{"formula": "Dy(0001) covered by Zr5Ge3(10-11)", "xc": "r²SCAN+rVV10", "separation work [J m-2]": 2.73, "smallest cross-interface atomic separation [Å]": 2.86, "Φ(film) − Φ(substrate) [eV]": 0.17}
{"formula": "AgInSSe(11-1)", "sg": "No. 9", "case": "outermost layer Ag, subsurface S, from the bulk band edges", "xc": "r²SCAN+rVV10", "surface IP [eV]": 5.8}
{"formula": "ordered Cd0.125Hg0.125Zn0.75S", "sg": "No. 156", "xc": "PET-MAD-S 1.6 (machine-learned potential)", "formation energy per atom [eV atom⁻¹]": -0.9}
{"formula": "Mg4Au2In", "sg": "R-3m", "xc": "HSE06", "remark": "doubtful: it includes the strain energy of another functional's geometry", "formation energy per atom [eV atom⁻¹]": -0.4}